First-principles data

Compound, Symmetry, Functional, Result
PtRhSeBr5, P-1, "r2SCAN+rVV10, averaged at 300 K", average hole effective mass 2.48 m_e
α-SnO, P4/nmm, "a calculation of effective masses (r2SCAN on HSE06's structure, without spin-orbit coupling)", "average hole effective mass 1.09 m_e; electron density-of-states effective mass 0.53 m_e; smallest principal value of the conduction-band effective mass tensor 0.26 m_e; m*_e along the heaviest axis 0.45 m_e; energy of the next band above the CBM at the same k-point, relative to the CBM 0.00 eV; hole density-of-states effective mass 1.99 m_e"
Cs2IrTlH6, Fm-3m, "a calculation of effective masses (r2SCAN on HSE06's structure, without spin-orbit coupling)", "average hole effective mass 16.11 m_e; electron density-of-states effective mass 7.75 m_e; smallest principal value of the conduction-band effective mass tensor 0.54 m_e; m*_e along the heaviest axis 0.54 m_e; energy of the next band above the CBM at the same k-point, relative to the CBM 0.00 eV; hole density-of-states effective mass 23.39 m_e"
GeMoO4, I41/a, "r2SCAN, averaged at 300 K", average hole effective mass 1.20 m_e
CsTlO2, R-3m, "r2SCAN, averaged at 300 K", average hole effective mass 2.10 m_e
Ca3MgSi2, Pmc21, "r2SCAN+rVV10, averaged at 300 K", average hole effective mass 0.38 m_e
sodium antimony disulfide, Cc, "r2SCAN+rVV10, averaged at 300 K", average hole effective mass 0.55 m_e
antifluorite lithia, -, "r2SCAN, averaged at 300 K", average hole effective mass 2.18 m_e